Calculated properties

Q: What does r2SCAN give for Ir2VTiSc [I-4m2]?
A: The unit cell volume (Z = 2) is 177.6 Å³.

Task: estimate the TM result for Ni2In-type magnesium silicide.
Answer: conventional cell volume (Z = 2) 110.8 Å³

Q: What does rMS-RPBEl give for dizirconium silicide [I4/mcm]?
A: The unit cell volume is 233.4 Å³ and the number of formula units Z is 4.

Task: estimate the r2SCAN result for AgMgGaTe3 [I-42d].
Answer: cell volume V 1520 Å³ and number of formula units Z 8

Q: What does PBEsol give for Al7P4As3 [R3m]?
A: The cell volume V (hexagonal axes) is 902.6 Å³ and the number of formula units Z is 3.

Task: estimate the r²SCAN+rVV10 result for C6H15Cl3N3Sc [P21/m].
Answer: cell volume 613.2 Å³ and number of formula units Z 2

Q: What does r²SCAN+rVV10 give for C7H12N6 [P-1]?
A: The unit cell volume is 392.5 Å³ and the number of atoms in the cell is 50.

Task: estimate the r2SCAN result for Nb2ReOs [Fm-3m].
Answer: cell volume 257.6 Å³ and number of atoms in the cell 16

Task: estimate the r2SCAN result for HfV4C3 [P63/mmc].
Answer: cell volume V (Z = 2) 178.9 Å³

Q: What does rev-vdW-DF2 give for HgCl2 [Pnma]?
A: The volume of the conventional unit cell is 329.4 Å³, the number of formula units Z is 4 and the volume per atom is 27.45 Å³.

Q: What does r²SCAN+SOC give for Ta2HfMoP4 [P3m1]?
A: The cell volume V (Z = 1) is 127.4 Å³.

Task: estimate the r²SCAN+rVV10 result for Rb2Lu2TeS3 [R3m].
Answer: unit cell volume (hexagonal axes) 669.6 Å³ and number of formula units Z 3

Task: estimate the Hartree-Fock result for Rb2MnGeS4 [I-42m].
Answer: unit cell volume 477.6 Å³ and number of atoms in the cell 16

Task: estimate the r2SCAN result for SnHgAg2Se2Te2 [C2].
Answer: unit cell volume (Z = 2) 494.5 Å³

Task: estimate the r²SCAN+rVV10 result for Ir6RuLi3 [P-6m2].
Answer: conventional cell volume 136.7 Å³ and number of atoms in the cell 10

Task: estimate the r2SCAN result for Cd5V2TiB4 [P-6m2].
Answer: volume of the conventional unit cell (12 atoms) 166.1 Å³

Task: estimate the PBEsol result for HfSc3Sb2C2 [P3m1].
Answer: unit cell volume 138.4 Å³ and number of atoms in the cell 8

Task: estimate the CAM-B3LYP result for Zn2CdMgSe4 [I-42m].
Answer: unit cell volume 405.0 Å³ and number of formula units Z 2

Q: What does OFR2 give for AlTi3C [Pm-3m]?
A: The unit-cell volume (5 atoms) is 71.72 Å³.

Q: What does MACE-MPA-0+D3(BJ) (machine-learned potential) give for Ga2In8PNAs8 [C2]?
A: The unit cell volume (Z = 2) is 1024 Å³.

Task: estimate the SevenNet-l3i5 (machine-learned potential) result for ruthenium monosilicide [Pnma].
Answer: conventional cell volume 110.8 Å³, number of formula units Z 4 and volume per atom 13.85 Å³

Task: estimate the PBEsol result for ZrPtSi [P42/mmc].
Answer: unit cell volume 114.4 Å³, number of formula units Z 2 and volume per atom 19.07 Å³

Q: What does r²SCAN+D3(BJ) give for IrNO2F6 [Cmmm]?
A: The cell volume V (20 atoms) is 251.0 Å³.

Q: What does r²SCAN+rVV10 give for Ge2SbTe2 [R3m]?
A: The unit cell volume (hexagonal axes) is 840.9 Å³, the number of atoms in the cell is 30 and the volume per atom is 28.03 Å³.

Task: estimate the r2SCAN result for FeMn2Ba3O9 [P3m1].
Answer: unit cell volume 183.2 Å³ and number of formula units Z 1

Task: estimate the r2SCAN result for PdNi4Co4 [I4/mmm].
Answer: unit cell volume 200.7 Å³ and number of formula units Z 2

Q: What does HSE12s give for theta-tantalum nitride?
A: The unit cell volume (2 atoms) is 21.21 Å³.

Q: What does MACE-MPA-0 (machine-learned potential) give for TaSc3O [Pm-3m]?
A: The conventional cell volume is 86.21 Å³ and the number of formula units Z is 1.

Q: What does r2SCAN give for Mg4CaBaAs4 [Cmme]?
A: The conventional cell volume is 984.6 Å³, the number of atoms in the cell is 40 and the volume per atom is 24.62 Å³.

Task: estimate the PBEsol result for InAu2Mg4 [R-3m].
Answer: volume of the unit cell (hexagonal axes) 420.4 Å³ and number of atoms in the cell 21

Q: What does r2SCAN give for ZnCoMg [Imma]?
A: The unit cell volume (Z = 4) is 173.2 Å³ and the volume per atom is 14.43 Å³.

Task: estimate the rev-vdW-DF2 result for Cu2MgO3 [P4mm].
Answer: unit cell volume 149.2 Å³ and number of formula units Z 2